Computed values

[r2SCAN+rVV10] trigonal RbAu3Se2 in P-3m1, trigonal: unit cell volume (Z = 1) = 167.0 Å³
[HSE06+D3] monoclinic AsTeSe in P21/c, monoclinic: unit-cell volume (Z = 4) = 313.8 Å³